Simulation summary

According to r2SCAN+rVV10, LaAgSeS (R$\bar{3}$m, no. 166) has an energy above the convex hull of 41 meV per atom, a cohesive energy E$_{c}$ of 4.85 eV per atom and a density of 5.90 g/cc.